Calculated properties

1. BaPtP2O7 (space group No. 52): r2SCAN+rVV10 unit cell volume 633.2 Å³, number of formula units Z 4
2. Ir8Mg5CdSi2 (space group No. 38): HSE06 conventional cell volume 453.5 Å³, number of formula units Z 2, volume per atom 14.17 Å³
3. K2MnVF6 (space group No. 225): r2SCAN+U cell volume 576.4 Å³, number of atoms in the cell 40, volume per atom 14.41 Å³
4. ScNbP2 (space group No. 160): PBEsol unit cell volume (hexagonal axes) 201.1 Å³, number of formula units Z 3
5. Ba8Ir4Al3Ga (space group R3m): PET-OMAD-S (machine-learned potential) unit cell volume (hexagonal axes) 1768 Å³, number of formula units Z 3
6. RbNaCdSe2 (space group No. 66): r²SCAN unit cell volume 606.2 Å³, number of atoms in the cell 20, volume per atom 30.31 Å³
7. ThCuAl (space group P63/mmc): r²SCAN cell volume 130.1 Å³, number of atoms in the cell 6
8. Cd3Mg2SSe4 (space group No. 160): r2SCAN+rVV10+SOC volume of the unit cell (hexagonal axes, 30 atoms) 802.4 Å³